Calculated properties

Within r²SCAN+U, Pb2UF8 (space group I4/mmm) is found to have an E_f of -3.19 eV atom⁻¹. La2 Nd2 O4 Se3 (space group Amm2) was studied in r²SCAN, where its E_f equals -3.08 eV atom⁻¹.